DFT results

Q: What does r²SCAN+rVV10 give for La2V5Sb3 (P4mm)?
A: The unit-cell volume (10 atoms) is 224.0 Å³ and the volume per atom is 22.40 Å³.

Q: What does r²SCAN+rVV10 give for ZrSnCl2 (P-3m1)?
A: The cell volume (Z = 2) is 192.2 Å³.

Task: estimate the PET-OMat-S (machine-learned potential) result for FeNi2Te4 (C2/m).
Answer: unit cell volume (14 atoms) 281.9 Å³

Q: What does GFN1-xTB (tight binding) give for white tin (Sn)?
A: The cell volume V (4 atoms) is 88.92 Å³.

Q: What does DFT (r2SCAN) give for Ca3Ta4O12 (R32)?
A: The volume of the unit cell (hexagonal axes, 57 atoms) is 725.6 Å³.

Task: estimate the DFT (r2SCAN) result for Al5C3N (P6_3/mmc).
Answer: unit cell volume 199.1 Å³ and number of formula units Z 2

Task: estimate the hybrid DFT (HSE06) result for In5P2AsSb2 (I-4m2).
Answer: unit cell volume 595.5 Å³ and number of formula units Z 2

Task: estimate the GFN1-xTB (tight binding) result for zinc-blende GaN.
Answer: volume of the unit cell (8 atoms) 103.3 Å³

Q: What does rev-vdW-DF2 give for CdTaS2 (P-6m2)?
A: The unit cell volume is 81.96 Å³, the number of formula units Z is 1 and the volume per atom is 20.49 Å³.

Task: estimate the r²SCAN+U result for Li5Fe3Ga2O10 (Pm).
Answer: volume of the conventional unit cell 216.4 Å³, number of formula units Z 1 and volume per atom 10.82 Å³

Q: What does r²SCAN+rVV10 give for CaDy2Te4 (P2/m)?
A: The cell volume V is 237.8 Å³ and the number of atoms in the cell is 7.

Q: What does DFT (r2SCAN) give for Ca3As2 (Pbcn)?
A: The unit cell volume is 600.0 Å³ and the number of formula units Z is 4.

Task: estimate the r²SCAN+rVV10 result for Cu2CdSiS4 (I-42m).
Answer: unit cell volume 301.6 Å³ and number of atoms in the cell 16

Task: estimate the r²SCAN+rVV10 result for Tl2InGaSe4 (I-4).
Answer: unit cell volume 464.6 Å³ and number of formula units Z 2

Q: What does r²SCANh give for CaZn15Ge16O48 (R3)?
A: The cell volume (hexagonal axes) is 2371 Å³, the number of formula units Z is 3 and the volume per atom is 9.880 Å³.

Task: estimate the SevenNet-0 (machine-learned potential) result for Hg7STe6 (R-3m).
Answer: cell volume V (hexagonal axes, Z = 3) 1179 Å³

Q: What does hybrid DFT (HSE06) give for TaNb3As4Se4 (C2)?
A: The unit cell volume is 446.3 Å³, the number of formula units Z is 2 and the volume per atom is 18.60 Å³.

Q: What does DFT (r2SCAN) give for GdAg4In (F-43m)?
A: The unit cell volume (Z = 4) is 484.3 Å³.

Q: What does DFT-PBE give for BaFe2P2 (I4/mmm)?
A: The volume of the conventional unit cell (10 atoms) is 181.6 Å³.

Q: What does r²SCAN+D4 give for CaCdO2 (Pnma)?
A: The conventional cell volume is 216.4 Å³ and the number of formula units Z is 4.

Q: What does r²SCAN+D3(BJ) give for N (Pa-3)?
A: The unit cell volume is 158.0 Å³, the number of atoms in the cell is 8 and the volume per atom is 19.75 Å³.

Q: What does DFT-PBEsol give for ScInGaAl (Pmmm)?
A: The cell volume is 73.86 Å³ and the number of atoms in the cell is 4.

Task: estimate the SevenNet-l3i5 (machine-learned potential) result for MoP (P-6m2).
Answer: unit-cell volume 29.20 Å³, number of atoms in the cell 2 and volume per atom 14.60 Å³

Task: estimate the r²SCAN+rVV10 result for CsMnZrSe3 (Cmcm).
Answer: unit cell volume 658.6 Å³, number of formula units Z 4 and volume per atom 27.44 Å³